DFT results

Crystal, Space group, Method, Result
InCu5O4, P21/c, DFT (r2SCAN), unit cell volume (Z = 8) 1055 Å³; volume per atom 13.19 Å³
Ti8Ga7InF48, P-1, r2SCAN+U, unit cell volume 812.8 Å³; number of formula units Z 1